Calculated properties

compound	space group	method	result
tetragonal Ca2ZnN2	I4/mmm	r2SCAN with spin-orbit coupling	spin splitting at the valence edge in r2SCAN 0.000 meV; Rashba coefficient of the valence edge in r2SCAN 0.00 eV Å; spin splitting at the conduction edge in r2SCAN 0.000 meV; Rashba coefficient of the conduction edge in r2SCAN 0.00 eV Å; valley splitting of the valence edge in r2SCAN 0.000 meV
monoclinic thallium tetrachloroaurate	C2/c	r2SCAN with spin-orbit coupling	spin splitting at the valence edge in r2SCAN 0.000 meV; Rashba coefficient of the valence edge in r2SCAN 0.00 eV Å; spin splitting at the conduction edge in r2SCAN 0.000 meV; Rashba coefficient of the conduction edge in r2SCAN 0.00 eV Å; valley splitting of the valence edge in r2SCAN 0.000 meV
RaThBr6	C2/m	r2SCAN with spin-orbit coupling	spin splitting at the valence edge in r2SCAN 0.000 meV; Rashba coefficient of the valence edge in r2SCAN 0.00 eV Å; spin splitting at the conduction edge in r2SCAN 0.000 meV; Rashba coefficient of the conduction edge in r2SCAN 0.00 eV Å; valley splitting of the valence edge in r2SCAN 0.000 meV
hexagonal Li5AsTe	P6_3/mmc	r2SCAN with spin-orbit coupling	spin splitting at the valence edge in r2SCAN 0.000 meV; Rashba coefficient of the valence edge in r2SCAN 0.00 eV Å; spin splitting at the conduction edge in r2SCAN 0.000 meV; Rashba coefficient of the conduction edge in r2SCAN 0.00 eV Å; valley splitting of the valence edge in r2SCAN 0.000 meV
orthorhombic ScSeBr	Pmmn	r2SCAN with spin-orbit coupling	spin splitting at the valence edge in r2SCAN 0.000 meV; Rashba coefficient of the valence edge in r2SCAN 0.00 eV Å; spin splitting at the conduction edge in r2SCAN 0.000 meV; Rashba coefficient of the conduction edge in r2SCAN 0.00 eV Å; valley splitting of the valence edge in r2SCAN 0.000 meV
hexagonal thallium(I) arsenate	P6_3	r2SCAN with spin-orbit coupling	spin splitting at the valence edge in r2SCAN 14 meV; spin splitting at the conduction edge in r2SCAN 0.000 meV; Rashba coefficient of the conduction edge in r2SCAN 0.09 eV Å; share of the conduction edge's spins on one axis in r2SCAN 35 %; overall share of the conduction edge's spins on one axis in r2SCAN 35 %
rhombohedral AuGaTe	R3m	r2SCAN with spin-orbit coupling	spin splitting at the valence edge in r2SCAN 0.000 meV; Rashba coefficient of the valence edge in r2SCAN 0.04 eV Å; spin splitting at the conduction edge in r2SCAN 63 meV; valley splitting of the valence edge in r2SCAN 0.000 meV
Be2W2BN5	R3m	r2SCAN with spin-orbit coupling	spin splitting at the valence edge in r2SCAN 0.000 meV; Rashba coefficient of the valence edge in r2SCAN 0.22 eV Å; share of the valence edge's spins on one axis in r2SCAN 50 %; overall share of the valence edge's spins on one axis in r2SCAN 50 %; spin splitting at the conduction edge in r2SCAN 154 meV
rhombohedral thallium bismuth sulfide	R-3m	r2SCAN with spin-orbit coupling	spin splitting at the valence edge in r2SCAN 0.000 meV; Rashba coefficient of the valence edge in r2SCAN 0.00 eV Å; spin splitting at the conduction edge in r2SCAN 0.000 meV; Rashba coefficient of the conduction edge in r2SCAN 0.00 eV Å; valley splitting of the valence edge in r2SCAN 0.000 meV
tetragonal Cu2Al3AsSe4	I-4m2	r2SCAN with spin-orbit coupling	spin splitting at the valence edge in r2SCAN 0.000 meV; Rashba coefficient of the valence edge in r2SCAN 0.05 eV Å; spin splitting at the conduction edge in r2SCAN 0.000 meV; Rashba coefficient of the conduction edge in r2SCAN 0.03 eV Å; valley splitting of the valence edge in r2SCAN 0.000 meV
orthorhombic BaCaSn	Pnma	r2SCAN with spin-orbit coupling	spin splitting at the valence edge in r2SCAN 0.000 meV; Rashba coefficient of the valence edge in r2SCAN 0.00 eV Å; spin splitting at the conduction edge in r2SCAN 0.000 meV; Rashba coefficient of the conduction edge in r2SCAN 0.00 eV Å; valley splitting of the valence edge in r2SCAN 0.000 meV
double perovskite Ba2ScTaO6	-	r2SCAN with spin-orbit coupling	spin splitting at the valence edge in r2SCAN 0.000 meV; Rashba coefficient of the valence edge in r2SCAN 0.00 eV Å; split-off energy of the conduction edge in r2SCAN 0.209 eV; spin splitting at the conduction edge in r2SCAN 0.000 meV; Rashba coefficient of the conduction edge in r2SCAN 0.00 eV Å
tetragonal Rb2CuAuCl6	I4/mmm	r2SCAN with spin-orbit coupling	spin splitting at the valence edge in r2SCAN 0.000 meV; Rashba coefficient of the valence edge in r2SCAN 0.00 eV Å; spin splitting at the conduction edge in r2SCAN 0.000 meV; Rashba coefficient of the conduction edge in r2SCAN 0.00 eV Å; valley splitting of the valence edge in r2SCAN 0.000 meV
monoclinic BaI4	P2_1	r2SCAN with spin-orbit coupling	spin splitting at the valence edge in r2SCAN 105 meV; spin splitting at the conduction edge in r2SCAN 24 meV; valley splitting of the valence edge in r2SCAN 105 meV